Calculated properties

Formula; Space group; Theory; Result
CaFe2S4; P4/nbm; r2SCAN linear response, Monte Carlo; T_N (linear response) 651 K
PtTeCl; C2/m; HSE06; computed energy band gap 1.8 eV
Mn2HF3; P21; r2SCAN+U; "density 3.72 g/cm³; energy above the convex hull of competing phases 30 meV per atom"
RbZnP; P63/mmc; r2SCAN+rVV10 with independent particles and HSE06's gap; "high-frequency dielectric constant ε∞ in the independent-particle approximation 6.73; polarization-dependent absorption edge shift 1.35 eV; theoretical maximum solar cell efficiency for a film 500 nm thick 27.2 %; abs. coeff. (589 nm) 2.04 per μm"